crystal  symmetry  functional  result
Ta5Ni6Sn6  Cm  DFT-PBEsol  unit cell volume 613.7 Å³; number of atoms in the cell 34
NbWSi4  C2/m  DFT-PBE  unit-cell volume 170.6 Å³; number of atoms in the cell 12
In8Ga  I4/mmm  DFT-r2SCAN  unit cell volume 455.8 Å³; number of formula units Z 2
Ba2SrInO  P4/mmm  DFT (LDA)  volume of the conventional unit cell 145.8 Å³; number of atoms in the cell 5
NaAg2SbTe4  I-42m  DFT-PBE  unit cell volume (16 atoms) 586.1 Å³
antimony arsenide  R3m  vdW-DF-cx  cell volume V (hexagonal axes, Z = 3) 152.2 Å³; volume per atom 25.36 Å³
CsHf3Ta2B12  Pbcm  DFT-r2SCAN  cell volume (Z = 4) 936.7 Å³
Cr4FeGaSi2  I4/mcm  DFT-r2SCAN  unit cell volume 416.6 Å³; number of formula units Z 4